formula, space group, functional, result
Na3Tl4AgI8, R-3m, r2SCAN+rVV10, nearest neighbours (Ag–I) 3.11 Å; nearest neighbours (Na–I) 3.19 Å; nearest neighbours (Tl–I) 3.45 Å
monoclinic Na2NpTiS4, P2/m, r²SCAN, field gradient Vzz (Ti) -3.65 ×10²¹ V/m²; field gradient's asymmetry (Ti) 0.72; quadrupole coupling size (Ti) 21.8 MHz; highest NQR line (Ti) 4.41 MHz
monoclinic Mn5SnBr12, C2/m, HSE, sizes of the largest moments within atomic spheres (Mn) 4.58 μB
NaH2PO4, P21/c, r²SCAN, bulk modulus 36 GPa
Pm-3m CoGa(110) on I41/amd CaCrO4(100), -, r2SCAN+rVV10, shortest distance across 1.87 Å; interface dipole -0.31 eV
tetragonal Y11Al2Ge8, I4/mmm, r²SCAN, "electrons per atom (filled shells, Y 4d) 2.0; band centre from the Fermi level (filled shells, Y 4d) -2.20 eV; electrons per atom (filled shells, Al 3p) 2.2; band centre from the Fermi level (filled shells, Al 3p) -2.45 eV; electrons per atom (filled shells, Ge 4s) 1.4; band centre from the Fermi level (filled shells, Ge 4s) -8.41 eV"
Ba2ZnMoN4, Pmmn, r²SCAN, highest mode slope 5.3 cm-1/GPa; highest mode Gruneisen parameter 0.53; least Gruneisen parameter of modes from 50 cm-1 -0.12; bulk modulus 91 GPa
orthorhombic Sr3In4Pb, Cmcm, r²SCAN, states at the Fermi level per eV per atom of its element (Sr 4d) 0.17; states at the Fermi level per eV per atom of its element (In 5s) 0.035; states at the Fermi level per eV per atom of its element (In 5p) 0.15; states at the Fermi level per eV per atom of its element (Pb 6s) 0.023; states at the Fermi level per eV per atom of its element (Pb 6p) 0.097